Computed values

| formula | symmetry | functional | spin moment of V [μB] |
|---|---|---|---|
| hexagonal BaV6O11 | P6_3/mmc | DFT (LDA) | 1.00 |